Simulation summary

ZnMgSe2 in Pmc21, No. 26 | HSE06 | unit cell volume 197.6 Å³ | number of formula units Z 2 | volume per atom 24.70 Å³
Ba6Ni2O9 in R-3, No. 148 | r2SCAN+U | unit cell volume (hexagonal axes) 918.5 Å³ | number of formula units Z 3
Ti3Te2 in I4/mmm, No. 139 | BEEF-vdW | unit cell volume 226.1 Å³ | number of formula units Z 2
alpha-germanium monosulfide | rev-vdW-DF2 | unit cell volume (Z = 4) 166.9 Å³
LaIrGeO in P4/nmm, No. 129 | r2SCAN | unit cell volume (Z = 2) 147.8 Å³ | volume per atom 18.48 Å³
GeInGaS4 in I-4m2, No. 119 | PET-MAD-S 1.6 (machine-learned potential) | unit cell volume (Z = 2) 282.3 Å³ | volume per atom 20.17 Å³
Mg8InSb7F40 in P1 | r2SCAN | unit cell volume (56 atoms) 758.2 Å³ | volume per atom 13.54 Å³
V2Se5 in Pmmn, No. 59 | HSE06+D3(BJ) | unit cell volume (14 atoms) 373.2 Å³ | volume per atom 26.65 Å³
ZrNbN2 in Imma | PBEsol | unit cell volume 355.2 Å³ | number of atoms in the cell 32
RbZn2I5 in C2, No. 5 | PBEsol | unit cell volume (Z = 2) 634.6 Å³
YCuMnO4 in P2/m, No. 10 | r2SCAN+U | unit cell volume (14 atoms) 171.9 Å³ | volume per atom 12.28 Å³
selenium dioxide in Pna21, No. 33 | r2SCAN+rVV10 | unit cell volume 172.9 Å³ | number of formula units Z 4
MoP in P63/mmc | LDA | unit cell volume (Z = 2) 55.70 Å³
AlBP2 in P3m1 | MS1 | unit cell volume (Z = 1) 64.11 Å³ | volume per atom 16.03 Å³
La2PI2 in P-3m1, No. 164 | r2SCAN+rVV10 | unit cell volume (Z = 1) 176.5 Å³
L10 TiGa | PBE | unit cell volume (Z = 1) 31.51 Å³
Mn4Ga in I4/m, No. 87 | PBEsol | unit cell volume (10 atoms) 110.3 Å³
SrGaP in P4/nmm, No. 129 | PBEsol | unit cell volume (Z = 2) 156.0 Å³
Ba5(BO3)3Br in P21 | r2SCAN+rVV10 | unit cell volume (36 atoms) 629.3 Å³ | volume per atom 17.48 Å³
Na2HI in P4/mmm | PBEsol | unit cell volume (Z = 1) 108.1 Å³
Ti5Bi in P-62m, No. 189 | r2SCAN+rVV10 | unit cell volume 109.2 Å³ | number of formula units Z 1
HfZr2TiN4 in Pmm2, No. 25 | PET-OMat-S (machine-learned potential) | unit cell volume (8 atoms) 91.63 Å³
LiTaN2 in P63/mmc, No. 194 | r2SCAN+rVV10 | unit cell volume (Z = 2) 84.24 Å³
BaSr3Sb3 in P213, No. 198 | r2SCAN+rVV10 | unit cell volume 1023 Å³ | number of atoms in the cell 28